Computed values

Within HSEsol, triclinic SnZn<sub>7</sub>Cd<sub>16</sub>Se<sub>16</sub>S<sub>8</sub> [P1] (spin-restricted) is found to have a density of 5.36 g/cm³.